First-principles data

Crystal, Space group, Functional, Absorption of a small sphere in water (400 to 700 nm) [μm²/μm³], Absorption of a small sphere in water (700 to 1350 nm) [μm²/μm³]
Cu4GaTe5, R3m, r2SCAN+rVV10, 18, 21
Ca₃Pt₃Ga₈, C2/m, DFT (r2SCAN), 16, 4.2